First-principles data

D022-TiGa$_3$ (101), terminated by a half-occupied layer of Ga over Ga and Ti by r2SCAN meta-GGA → workfunction 4.5 eV